DFT-r2SCAN predicts that YbPd2SiP (I4mm, No. 107) has a convex hull distance ΔE_hull of 9 meV per atom, an E_coh of 4.63 eV atom⁻¹, a DOS at E_F of 0.63 per eV per atom, a bare electronic specific heat coefficient γ of 7.45 mJ/(mol K²), a mass density of 8.90 g/cm3 and a formation energy with SOC of -0.982 eV atom⁻¹.
DFT-r2SCAN predicts that Ba2NiAgZn6 (Fm-3m, No. 225) has a convex hull distance ΔE_hull of 117 meV per atom, an E_coh of 2.19 eV atom⁻¹, a DOS at E_F of 0.57 per eV per atom, a bare electronic specific heat coefficient γ of 13.4 mJ/(mol K²) and a mass density of 6.07 g/cm3.
r2SCAN+U gives CrV2O6 (P4_2/mnm, No. 136) a convex hull distance ΔE_hull of 43 meV per atom, a DOS at E_F of 0.08 per eV per atom, a bare electronic specific heat coefficient γ of 1.80 mJ/(mol K²) and a mass density of 4.72 g/cm3.
DFT-r2SCAN predicts that PdAuSi (F-43m, No. 216) has a convex hull distance ΔE_hull of 79 meV per atom, an E_coh of 4.33 eV atom⁻¹, a DOS at E_F of 0.42 per eV per atom, a bare electronic specific heat coefficient γ of 3.00 mJ/(mol K²), a mass density of 11.11 g/cm3 and a formation energy with SOC of -0.285 eV atom⁻¹.
DFT-r2SCAN gives DyPtGe2 (Immm, No. 71) (remark: 4f levels left out) a convex hull distance ΔE_hull of 0.0 meV per atom, a DOS at E_F of 0.27 per eV per atom, a bare electronic specific heat coefficient γ of 2.48 mJ/(mol K²), a mass density of 10.87 g/cm3 and a formation energy with SOC of -0.924 eV atom⁻¹.
DFT-r2SCAN predicts that ZrPt2 (Pnma, No. 62) has a convex hull distance ΔE_hull of 60 meV per atom, an E_coh of 6.78 eV atom⁻¹, a DOS at E_F of 0.30 per eV per atom, a bare electronic specific heat coefficient γ of 2.10 mJ/(mol K²), a mass density of 15.55 g/cm3 and a formation energy with SOC of -1.068 eV atom⁻¹.
DFT-r2SCAN predicts that RaSrPdO2F2 (I4mm) has a convex hull distance ΔE_hull of 88 meV per atom, an E_coh of 4.85 eV atom⁻¹, a DOS at E_F of 0.26 per eV per atom, a bare electronic specific heat coefficient γ of 4.20 mJ/(mol K²), a mass density of 6.96 g/cm3 and a formation energy with SOC of -2.740 eV atom⁻¹.
r2SCAN+rVV10 predicts that YScTe2 (R-3m, No. 166) has a convex hull distance ΔE_hull of 59 meV per atom, an E_coh of 4.80 eV atom⁻¹, a DOS at E_F of 0.66 per eV per atom, a bare electronic specific heat coefficient γ of 6.20 mJ/(mol K²), a mass density of 5.98 g/cm3 and a formation energy with SOC of -1.402 eV atom⁻¹.
DFT-r2SCAN gives TaNb5C4 (C2/m) a convex hull distance ΔE_hull of 56 meV per atom, an E_coh of 7.67 eV atom⁻¹, a DOS at E_F of 0.28 per eV per atom, a bare electronic specific heat coefficient γ of 6.7 mJ/(mol K²), a mass density of 8.83 g/cm3 and a formation energy with SOC of -0.612 eV atom⁻¹.
r2SCAN+rVV10 gives Tl3CdBr6 (P2_1/c, No. 14) a convex hull distance ΔE_hull of 59 meV per atom, an E_coh of 2.60 eV atom⁻¹, a DOS at E_F of 0.36 per eV per atom, a bare electronic specific heat coefficient γ of 8.6 mJ/(mol K²), a mass density of 6.29 g/cm3 and a formation energy with SOC of -0.822 eV atom⁻¹.
DFT-r2SCAN predicts that Ir2PtGe4 (C2/m, No. 12) has a convex hull distance ΔE_hull of 56 meV per atom, an E_coh of 5.38 eV atom⁻¹, a DOS at E_F of 0.26 per eV per atom, a bare electronic specific heat coefficient γ of 4.27 mJ/(mol K²), a mass density of 11.54 g/cm3 and a formation energy with SOC of -0.302 eV atom⁻¹.
DFT-r2SCAN gives ScTiSi2 (Amm2, No. 38) a convex hull distance ΔE_hull of 53 meV per atom, an E_coh of 5.29 eV atom⁻¹, a DOS at E_F of 0.43 per eV per atom, a bare electronic specific heat coefficient γ of 4.08 mJ/(mol K²) and a mass density of 3.78 g/cm3.
DFT-r2SCAN predicts that Y3ScO (Pm-3m) has a convex hull distance ΔE_hull of 97 meV per atom, an E_coh of 5.04 eV atom⁻¹, a DOS at E_F of 0.87 per eV per atom, a bare electronic specific heat coefficient γ of 10.25 mJ/(mol K²) and a mass density of 4.64 g/cm3.
DFT-r2SCAN predicts that TmPd2Ge (Pnma, No. 62) has a convex hull distance ΔE_hull of 0.0 meV per atom, a DOS at E_F of 0.29 per eV per atom, a bare electronic specific heat coefficient γ of 2.72 mJ/(mol K²) and a mass density of 10.65 g/cm3.
DFT-r2SCAN predicts that Ca2PdCu4Ga3 (P-4m2, No. 115) has a convex hull distance ΔE_hull of 78 meV per atom, an E_coh of 3.57 eV atom⁻¹, a DOS at E_F of 0.42 per eV per atom, a bare electronic specific heat coefficient γ of 9.9 mJ/(mol K²) and a mass density of 6.23 g/cm3.
DFT-r2SCAN gives Ag2Ta3TeS6 (Amm2, No. 38) a convex hull distance ΔE_hull of 0.0 meV per atom, an E_coh of 5.07 eV atom⁻¹, a DOS at E_F of 0.28 per eV per atom, a bare electronic specific heat coefficient γ of 8.0 mJ/(mol K²), a mass density of 7.61 g/cm3 and a formation energy with SOC of -0.928 eV atom⁻¹.